crystal & space group & system & functional & remark & result \\
\hline
C32H32N2O2 & P-1 & - & r2SCAN+rVV10 & - & per-atom electron population of the occupied C(2p) states 2.8; barycentre of the filled part of the C 2p band referenced to the valence band edge E_v -5.43 eV; per-atom electron population of the occupied H(1s) states 0.7; barycentre of the filled part of the H 1s band referenced to the valence band edge E_v -5.91 eV; per-atom electron population of the occupied O(2p) states 4.2; barycentre of the filled part of the O 2p band referenced to the valence band edge E_v -5.32 eV \\
Ba5Au5Zn2 & C2/m & - & r2SCAN & - & calculated energy gap including spin-orbit interaction 0.00 eV \\
IrAgCu2Al4 & P3m1 & Ir(Al)^{0} center (next to 6 Al, 4 Cu and 3 Ir), calculated in a cell of 32 atoms & r2SCAN & - & density of states N(E) averaged over approximately E_F ± 0.4 eV 0.278 states/eV per atom \\
MoRh4Pt4 & I4/mmm & - & r2SCAN & - & molybdenum 4d density of states at the Fermi energy per eV per molybdenum atom 0.38; rhodium 4d density of states at the Fermi energy per eV per rhodium atom 1.19; platinum 5d density of states at the Fermi energy per eV per platinum atom 0.68 \\
Ag2MgSiS4 & I-4 & - & r2SCAN & - & pressure derivative of the band gap 53.1 meV/GPa; calculated dE_g/d ln V -3.35 eV; calculated dE_g^dir/d ln V -3.00 eV; hydrostatic bulk modulus 63.0 GPa \\
P-62m Pt2Ge(10-10) on P21/c CaTiSiO5(100) & - & - & r2SCAN+rVV10 & - & smallest cross-interface atomic separation 1.90 Å; interfacial dipole 0.70 eV \\
RbZn2(HPO4)(PO4) & P-1 & interstitial Rb & r2SCAN with HSE06 band edges & further charges may be stable & unpaired electron number in the q = +1 state 0.00; unpaired electron number in the q = 0 state 1 \\
ScRh4CuGa2 & P4/mmm & - & r2SCAN & - & electric field gradient V_zz at Sc -0.13 ×10²¹ V/m²; EFG asymmetry parameter η at the Sc site 0.00; magnitude of e²qQ/h at the Sc site 0.668 MHz; Sc NQR frequency ν_NQR (highest line) 0.143 MHz; electric field gradient V_zz at Rh -2.63 ×10²¹ V/m²; EFG asymmetry parameter η at the Rh site 0.18 \\
Zr13Hg6N8 & P-3m1 & - & r2SCAN & - & ρ 9.47 g/cc; E_hull (compound itself excluded from the hull) 15 meV per atom; cohesive energy (E_coh) 5.53 eV per atom; N(E_F) 0.43 per eV per atom \\
Hf4RhZn & P4/mmm & - & r2SCAN & - & plasma frequency 4.03 eV; root-mean-square Fermi velocity 4.63 ×10⁵ m/s; ρ_0λ product 14.5 ×10⁻¹⁶ Ω m²; ω_p,min 2.99 eV; highest plasma frequency ω_p in any direction 4.46 eV; electrical resistivity times electron mean free path (ρ·λ) for transport along the best axis 12.1 ×10⁻¹⁶ Ω m² \\
Sr4Rh9Ga5 & R-3m & - & r2SCAN & - & CIELAB lightness L* 81; a* value -2; CIE 1976 b* coordinate 4; chroma C* 5 \\
La2Zn7Sn & P-4m2 & - & r2SCAN & - & imaginary dielectric function ε_2 (interband only) at 0.5 eV 72; imaginary dielectric function ε_2 (interband only) at 0.75 eV 38; imaginary dielectric function ε_2 (interband only) at 1 eV 25; imaginary dielectric function ε_2 (interband only) at 1.25 eV 21; imaginary dielectric function ε_2 (interband only) at 1.5 eV 23; imaginary dielectric function ε_2 (interband only) at 2 eV 21 \\